Q: What does r2SCAN+U give for Cs2VF6 (space group Cmcm) (remark: not an altermagnet)?
A: The degree of spin polarisation of a current flowing in the best direction is 0.00 %, the max. AM spin splitting is 0.00 eV and the average altermagnetic (AM) splitting of opposite-spin bands is 0.000 eV.